[r2SCAN with HSE06 band edges] BeZnSi2P4 (I-4), As_Si defect, Wyckoff position 2d (0, 0.5, 0.75), growth conditions most favorable for the defect: formation energy with Fermi level in mid gap = 0.93 eV
[r2SCAN + SOC] UO2Cl2 (Pnma): valence spin splitting = 0.00 meV, valence spin splitting coefficient α = 0.00 eV Å, conduction spin splitting = 0.00 meV, conduction spin splitting coefficient α = 0.00 eV Å